formula, space group, functional, result
hematite (iron(III) oxide), -, rigid-ion Morse (force field), unit-cell volume (hexagonal axes) 285.1 Å³; number of atoms in the cell 30; volume per atom 9.504 Å³
ZnAl2Te4, I-4, PET-MAD-S 1.6 (machine-learned potential), unit-cell volume (14 atoms) 433.6 Å³